First-principles data

Crystal, Space group, Case, Method, Remark, Result
Mn4SiO4(TeO3)Br2, P2_1/m, -, r2SCAN+U+rVV10, -, Curie Weiss temperature -117 K
HfFeSn, Cmcm, -, r2SCAN meta-GGA, -, "sizes of spin moments (with spin-orbit coupling, Hf) 0.29 μB; sizes of spin moments (with spin-orbit coupling, Fe) 2.27 μB"
K3TcO2(CN)4, P-1, -, r2SCAN meta-GGA, -, elastic constant (C45) 0.0 GPa; elastic constant (C46) 0.1 GPa; elastic constant (C56) 1.1 GPa
quartz (SiO2), P3_221, defect pair of an oxygen vacancy and carbon replacing silicon, HSE06 hybrid DFT, C_Si–v_O(0) may not be converged; C_Si–v_O(0) has rearranged away from the named sites, net spin moment (charge 0) 0 μB
SrCa3(CO3)4, R32, -, r2SCAN meta-GGA, has imaginary modes; without LO-TO splitting, highest zone-center phonon frequency 1472 cm⁻¹
ThAs2, Pnma, -, r2SCAN meta-GGA, -, density 8.71 g/cm³; energy above competing phases -13 meV/atom; cohesive energy 5.12 eV/atom; states at Fermi level 0.06 per eV per atom
Ti2MnPd9, P4/mmm, -, r2SCAN meta-GGA, -, elastic constant (C11) 239 GPa; elastic constant (C12) 155 GPa; elastic constant (C13) 151 GPa; elastic constant (C33) 237 GPa; elastic constant (C44) 105 GPa; elastic constant (C66) 110 GPa
BaCoAgP, P4/nmm, -, r2SCAN meta-GGA, -, calculated band gap 0.0 eV
GdThB8, Cmmm, -, r2SCAN meta-GGA, -, states at Fermi level with spin-orbit coupling 0.16 per eV per atom
Hf2GaAs3, P-4m2, -, r2SCAN meta-GGA, -, nearest neighbours (Ga–As) 2.60 Å; nearest neighbours (Hf–As) 2.75 Å
Au4Cu4In, I4/m, "(1 0 0) surface plane, 4.0 Å film", PET-OMat-S (machine-learned potential), -, surface energy 1.1 J/m²
Te2SO7(010) (Pmn2_1)/CdZnTe2(001) (P-4m2) [zincblende (100)] heterostructure, -, -, r2SCAN+rVV10 with HSE06 band edges, -, valence offset (film less substrate) -4.36 eV; conduction offset (film less substrate) -1.07 eV
Y2TaNbN4O2, C2, -, MACE-MPA-0+D3(BJ) (machine-learned potential), -, transverse speed of sound in a polycrystal 3.436 km/s; elastic Debye temperature 492.0 K
Ni2CuAl2, R3m, "(11-20) surface, 6.7 Å film", r2SCAN meta-GGA, -, mean distance to the nearest neighbour 2.404 Å; distance between the film's outermost nuclei 5.635 Å; shortest distance between two atoms 2.326 Å
C8H12HgN2S2, C2/c, -, HSE06 hybrid DFT, -, calculated band gap 3.1 eV
VCrGe2, P21, -, r2SCAN meta-GGA, -, largest atomic moment 2.81 μB; magnetisation 0.00 T; size of the spin polarisation at Fermi level 0.00 %